First-principles data

HfV2Ni9 [P4/mmm] / r²SCAN / average Bader volume of Hf: 11.7 Å3 / average Bader volume of V: 9.3 Å3 / average Bader volume of Ni: 12.0 Å3